Calculations on NiH (space group P6_3/mmc) with r2SCAN yield a density of 7.97 g/cm³, an energy above competing phases of 15 meV/atom, a cohesive energy of 3.49 eV/atom and a states at Fermi level of 0.39 per eV per atom.
With r2SCAN, we obtain for Gd2Co2I (space group P-6m2) a density of 7.79 g/cm³, an energy above competing phases of -31 meV/atom, a cohesive energy of 4.33 eV/atom and a states at Fermi level of 1.00 per eV per atom.
With r2SCAN, we obtain for Na2RuNbO6 (space group Fm-3m) a density of 4.76 g/cm³, a cohesive energy of 5.24 eV/atom and a states at Fermi level of 0.081 per eV per atom.
With rev-vdW-DF2, we obtain for ThTe3 (space group P2_1/m) a density of 7.26 g/cm³. As measured, ThTe3 (P21/m) has a density of 7.4 g/cm³ (monoclinic, pycnometric).
Calculations on UBe16C9 (space group R-3m) with r2SCAN yield a density of 4.29 g/cm³, an energy above competing phases of 19 meV/atom, a cohesive energy of 5.45 eV/atom and a states at Fermi level of 0.04 per eV per atom.
Calculations on HgCl (space group I4/mmm) with r²SCAN+rVV10 yield a density of 7.32 g/cm³, an energy above competing phases of -105 meV/atom and a cohesive energy of 1.77 eV/atom. Experimentally, it has a density of 7.15 g/cm³ (298 K) and a cohesive energy of 631.21 kJ/mol for Hg2Cl2 (enthalpy of atomisation at 298.15 K).
With r2SCAN, we obtain for KY2Ti2O5S2 (space group P4/mmm) a density of 3.71 g/cm³, an energy above competing phases of 47 meV/atom, a cohesive energy of 6.24 eV/atom and a states at Fermi level of 0.21 per eV per atom.
With r2SCAN, we obtain for SrMg2As2 (space group I4/mmm) a density of 3.89 g/cm³, an energy above competing phases of 136 meV/atom and a cohesive energy of 3.22 eV/atom.
With r²SCAN+rVV10, we obtain for CaSiI4 (space group P2_1/m) a density of 4.29 g/cm³, an energy above competing phases of 164 meV/atom and a cohesive energy of 3.08 eV/atom.
With r2SCAN, we obtain for NaTl2Bi (space group Fm-3m) a density of 8.76 g/cm³, an energy above competing phases of 13 meV/atom, a cohesive energy of 2.07 eV/atom and a states at Fermi level of 0.06 per eV per atom.
Calculations on Rb3Ni4F12 (space group P4/mmm) with r2SCAN yield a density of 4.68 g/cm³, an energy above competing phases of 56 meV/atom, a cohesive energy of 4.10 eV/atom and a states at Fermi level of 0.88 per eV per atom.
Calculations on V4MoO13 (space group Pm) (spin-unpolarized) with r2SCAN yield a density of 3.58 g/cm³ and a cohesive energy of 5.77 eV/atom.
Calculations on brucite Mg(OH)2 (space group P-3m1) with r2SCAN yield a density of 2.42 g/cm³, an energy above competing phases of -20 meV/atom and a cohesive energy of 4.28 eV/atom. Measurements on it find a density of 2.4 g/cm³ (brucite, synthetic) and a cohesive energy of 2007 kJ/mol (standard enthalpy of atomization).
Calculations on Th2Ge (space group I4/mcm) with PBE yield a density of 10.66 g/cm³, an energy above competing phases of -4 meV/atom, a cohesive energy of 6.02 eV/atom and a states at Fermi level of 0.69 per eV per atom.
With PBEsol, we obtain for HfZr2C3 (space group I4/mmm) a density of 8.745 g/cm³, a mean distance to the nearest neighbour of 2.314 Å, a lattice constant a of 3.288 Å, a lattice constant c of 13.95 Å and a mean distance from the Zr site to its 6 nearest neighbours of 2.327 Å.
Calculations on TiMoO2(PO4)2 (space group C2/c) with r²SCAN+rVV10 yield a density of 3.84 g/cm³, an energy above competing phases of 15 meV/atom and a cohesive energy of 5.85 eV/atom.
Calculations on BaYFeO4 (space group Pnma) with r²SCAN+U yield a density of 5.97 g/cm³ and an energy above competing phases of -19 meV/atom.
With PBEsol, we obtain for ordered Rb0.75Li0.25I (space group Pm-3m) a density of 3.594 g/cm³, a mean distance to the nearest neighbour of 3.544 Å, a lattice constant a of 7.089 Å, a mean distance from Rb to its 6 nearest neighbours of 3.544 Å and a mean distance from Li to its 6 nearest neighbours of 3.544 Å.
Calculations on Li2SrSnTe4 (space group I-42m) with r²SCAN+rVV10 yield a density of 4.79 g/cm³, an energy above competing phases of 21 meV/atom and a cohesive energy of 3.34 eV/atom.
With r2SCAN, we obtain for Zr3Ti2Si3 (space group P6_3/mcm) a density of 5.38 g/cm³, a cohesive energy of 5.95 eV/atom and a states at Fermi level of 0.431 per eV per atom.
With PBEsol, we obtain for Na3Ca(SO4)2F (space group I222) a density of 2.59 g/cm³.
Calculations on Heusler Ru2TaGa (space group Fm-3m) with r²SCAN+rVV10 yield a density of 13.03 g/cm³, a cohesive energy of 6.85 eV/atom and a states at Fermi level of 0.017 per eV per atom.
With PBE, we obtain for ZrNbB2 (space group Amm2) a density of 6.84 g/cm³, an energy above competing phases of 47 meV/atom, a cohesive energy of 7.16 eV/atom and a states at Fermi level of 0.37 per eV per atom.
Calculations on NaMoO2 (space group R-3m) with PBEsol yield a density of 6.129 g/cm³, a mean distance to the nearest neighbour of 2.161 Å, a lattice constant a of 2.824 Å, a lattice constant c of 17.77 Å and a mean distance from the Mo site to its 6 nearest neighbours of 2.119 Å. As measured, it has a = 2.92, c = 17.12 Å (α-NaFeO2 type).